Calculated properties

At the HSE06 level, MgRuO4 (P2/c) shows a formation energy per atom of -1.3 eV/atom.